First-principles data

When the (11-20) facet of MgHgZn2S4 (space group R3m, rhombohedral) (3.9 Å film) is calculated with r2SCAN, the surface electron affinity is 3.5 eV. When the (001) facet of copper(II) arsenate (Cu3(AsO4)2) (space group P-1, triclinic) (outermost layer 2 O, subsurface Cu, from the bulk band edges) is calculated with r2SCAN, the surface electron affinity is 5.6 eV. When the (110) facet of CsHg5Cl11 (space group C2/m, monoclinic) (outermost layer Cl (out of HgCl), subsurface Hg, from the bulk band edges) is calculated with r2SCAN+rVV10, the surface electron affinity is 4.7 eV. We ran HSE06 on the (001) surface of C2H8Cl2CuN4 (space group C2/c) (ending in NCl over Cu, from the bulk band edges) and found that its surface electron affinity is 4.2 eV.